formula & space group & theory & remark & result \\
\hline
CsMnS$_{3}$Sc & Cmcm, no. 63 & r2SCAN+rVV10 & - & cell volume (24 atoms) 600.0 Å³; volume per atom 25.00 Å³ \\
ordered Cd$_{0.5}$Hg$_{0.5}$O & P4/mmm, no. 123 & PBEsol & - & cell volume 54.14 Å³; number of atoms in the cell 4 \\
Ge$_{2}$V & Pnma, no. 62 & MACE-MPA-0 (machine-learned potential) & - & cell volume 183.1 Å³; number of formula units Z 4 \\
CuS$_{2}$Sb & R$\bar{3}$m, no. 166 & r2SCAN+SOC & - & cell volume (hexagonal axes, 12 atoms) 226.7 Å³ \\
CdMg$_{6}$S$_{8}$Zn & P$\bar{1}$, no. 2 & MACE-MPA-0 (machine-learned potential) & - & cell volume 288.8 Å³; number of formula units Z 1; volume per atom 18.05 Å³ \\
SeTeZn$_{2}$ & Pmn2$_{1}$, no. 31 & PBEsol & - & cell volume 200.7 Å³; number of formula units Z 2 \\
Ruddlesden-Popper Fe$_{2}$O$_{6}$Sr$_{3}$ & I4/mmm, no. 139 & r2SCAN & - & cell volume (Z = 2) 301.6 Å³ \\
CaMg$_{3}$O$_{2}$S$_{2}$ & C2, no. 5 & LDA & - & cell volume (16 atoms) 255.7 Å³ \\
CsO$_{4}$SnV & P$\bar{3}$m1, no. 164 & r2SCAN+rVV10 & - & cell volume 310.1 Å³; number of formula units Z 2 \\
Br$_{6}$I$_{8}$Pt$_{7}$ & Pnnm, no. 58 & r2SCAN & - & cell volume (42 atoms) 1511 Å³; volume per atom 35.98 Å³ \\
Ag$_{24}$HP$_{36}$ & C2/m, no. 12 & r2SCAN & - & cell volume (Z = 2) 2364 Å³ \\
TeO2 & P42/mbc & MACE-MPA-0+D3(BJ) (machine-learned potential) & - & cell volume 403.1 Å³; number of formula units Z 8 \\
FeTe & Fm$\bar{3}$m, no. 225 & PET-OMat-S (machine-learned potential) & not the ground state & cell volume 160.9 Å³; number of atoms in the cell 8; volume per atom 20.11 Å³ \\
Au$_{4}$Cu & I4/mmm, no. 139 & EAM (force field) & - & cell volume (10 atoms) 159.7 Å³ \\
PRu$_{2}$SiSr & I4mm, no. 107 & PBEsol & - & cell volume 172.8 Å³; number of formula units Z 2 \\
MoW & Cmmm, no. 65 & LDA & - & cell volume 61.33 Å³; number of formula units Z 2 \\
K$_{3}$LiO$_{7}$P$_{2}$ & C222$_{1}$, no. 20 & r2SCAN & - & cell volume 749.8 Å³; number of formula units Z 4; volume per atom 14.42 Å³ \\
GeN$_{4}$Pb$_{2}$Zr & Cm, no. 8 & PBEsol & - & cell volume (16 atoms) 259.5 Å³ \\
Co$_{3}$Si & Cmcm, no. 63 & SOGGA11 & - & cell volume 178.9 Å³; number of formula units Z 4 \\
wurtzite AsGa & P6$_{3}$mc, no. 186 & PET-MAD-S 1.6 (machine-learned potential) & - & cell volume (4 atoms) 91.35 Å³ \\
ClNbO$_{4}$ & Pc, no. 7 & r2SCAN+rVV10 & - & cell volume 175.3 Å³; number of atoms in the cell 12 \\
Cs$_{3}$NaS$_{2}$ & P$\bar{4}$m2, no. 115 & BEEF-vdW & - & cell volume 256.2 Å³; number of formula units Z 1 \\
AuLa$_{3}$N & Pnma, no. 62 & r2SCAN+rVV10 & - & cell volume (Z = 4) 506.6 Å³ \\
AsFe$_{4}$KTe$_{3}$ & Amm2, no. 38 & r2SCAN+rVV10 & - & cell volume (18 atoms) 481.0 Å³ \\
ordered InAs$_{0.25}$P$_{0.75}$ & I$\bar{4}$2m, no. 121 & r2SCAN+rVV10 & - & cell volume (16 atoms) 417.9 Å³ \\
ordered Cd$_{0.25}$Zn$_{0.75}$O & R3m, no. 160 & Hartree-Fock & - & cell volume (hexagonal axes) 317.3 Å³; number of atoms in the cell 24; volume per atom 13.22 Å³ \\
O$_{7}$SSc$_{4}$Sr$_{2}$ & C2/m, no. 12 & PBEsol & - & cell volume (28 atoms) 374.9 Å³ \\
Al$_{2}$PSb & P3m1, no. 156 & PET-OMAD-S (machine-learned potential) & - & cell volume 97.85 Å³; number of formula units Z 1 \\
Al$_{3}$CoRu$_{2}$ & P$\bar{3}$m1, no. 164 & LDA & - & cell volume 73.93 Å³; number of atoms in the cell 6 \\
Sc3RuPt2 & P4/mmm & r2SCAN+SOC & - & cell volume (Z = 1) 102.5 Å³ \\
ε-Cu$_{3}$Sb & - & PBE & - & cell volume 121.3 Å³; number of formula units Z 2 \\
Al$_{2}$Au$_{2}$MgNiZr$_{3}$ & Amm2, no. 38 & HSE06 & - & cell volume 325.0 Å³; number of atoms in the cell 18 \\